{"compound": "strontium tantalum oxide Sr₃Ta₄O₁₂", "space_group": "Im3̄, cubic", "method": "r2SCAN", "temperature coefficient of resistivity at 300 K [% per K]": 0.49, "resistivity ρ at T = 77 K [μΩ·cm]": 0.99, "electrical resistivity ρ at 300 K of a 8 nm wire oriented along the most favourable of the three axes [μΩ·cm]": 30, "current-weighted electron mean free path at 300 K [nm]": 16, "τ_Drude (300 K) [fs]": 24, "electronic part of the thermal conductivity at 300 K derived from the electrical resistivity via the W–F law [W/m-K]": 52}
{"compound": "La3CuSiS7", "space_group": "P63", "system": "Cu vacancy, in the growth that favours it most", "method": "r2SCAN with HSE06 band edges", "remark": "further charges may be stable", "formation energy (charge +1, Fermi level at VBM) [eV]": 0.77, "formation energy (charge 0, Fermi level at VBM) [eV]": 0.90, "formation energy (charge -1, Fermi level at VBM) [eV]": 1.32}
{"compound": "Ga2WN4", "space_group": "Pna21", "method": "r2SCAN", "net spin moment [μB/atom]": 0.00}
{"compound": "alpha′-Ag₃In", "system": "uniaxial [111] strain of -1%", "method": "r2SCAN", "calculated band gap [eV]": 0.00}
{"compound": "rubidium barium niobium oxide Rb₂BaNb₂O₇", "space_group": "C2/m, monoclinic", "method": "r2SCAN", "heat of formation [eV per atom]": -2.85}
{"compound": "NbAuZn2", "space_group": "Cmmm", "method": "r2SCAN", "V/N [Å3/atom]": 15.8}
{"compound": "double perovskite LiBa₂ReO₆", "system": "n-type conduction", "method": "r2SCAN+SOC", "900 K Seebeck coefficient when doped to 1e+18 carriers per cubic centimeter [μV/K]": -743, "900 K Seebeck coefficient when doped to 1e+19 carriers per cubic centimeter [μV/K]": -545, "900 K Seebeck coefficient when doped to 1e+20 carriers per cubic centimeter [μV/K]": -347, "900 K Seebeck coefficient when doped to 1e+21 carriers per cubic centimeter [μV/K]": -156}
{"compound": "scandium oxide Sc₂O₃", "space_group": "R3̄, rhombohedral", "method": "r2SCAN", "net spin moment [μB/atom]": 0.00}
{"compound": "TlRe₃Se₄Cl₂", "space_group": "P1̄, triclinic", "system": "temp. 300 K", "method": "r2SCAN+rVV10", "median speed of heat-carrying phonons along the highest-κ direction [km/s]": 1.2, "median lifetime of heat-carrying phonons along the direction of highest thermal conductivity [ps]": 8.0}
{"compound": "BaCuSnAs2", "space_group": "C2/m", "method": "r2SCAN+rVV10", "absolute value of the nuclear quadrupole coupling constant of copper [MHz]": 14.3, "frequency of the uppermost Cu NQR line [MHz]": 7.47, "principal component of the electric field gradient at the tin site [×10²¹ V/m²]": -14.1, "η_Q(Sn)": 0.80}
{"compound": "yttrium zirconium arsenide Y₂ZrAs₃", "space_group": "I4/mmm, tetragonal", "method": "r2SCAN", "CIE 1976 lightness": 66, "a* (CIELAB colour)": -2, "CIELAB b*": -4, "C* (CIELAB color)": 4}
{"compound": "Ti-V-Rh compound Ti₂VRh", "space_group": "P4/mmm, tetragonal", "method": "r2SCAN", "lowest ω_opt(Γ) (< 0 if imaginary) [cm-1]": 162.1}
{"compound": "calcium vanadium oxide CaV₃O₅", "space_group": "P2₁/m, monoclinic", "method": "r2SCAN+U", "shear modulus [GPa]": 89.8, "Young's modulus [GPa]": 230, "lateral contraction ratio ν": 0.28, "D_calc [g/cm3]": 4.77, "bulk modulus of elasticity [GPa]": 172, "universal elastic anisotropy (A_U)": 0.27}
{"compound": "V-Mn-Ir compound V₆Mn₅Ir", "space_group": "Immm, orthorhombic", "method": "r2SCAN+SOC", "anisotropy constant K [MJ/m³]": 1.34, "magnetocrystalline anisotropy (MCA) [meV per magnetic atom]": 0.12, "total spin magnetisation (μ₀M_spin) [T]": 0.09}
{"compound": "CaSnO₂S", "space_group": "P4mm, tetragonal", "system": "temp. 600 K", "method": "r2SCAN", "lattice thermal conductivity along the a axis [W/m-K]": 7.5, "κ_ph ∥ b [W/m-K]": 7.5, "lattice thermal conductivity along the c axis [W/m-K]": 4.3}
{"compound": "Zr-Pt-Ga compound Zr₂PtGa₂", "space_group": "C2/m, monoclinic", "method": "r2SCAN", "absorptive part ε_2 of the interband dielectric function averaged from 800 to 2500 nm": 36}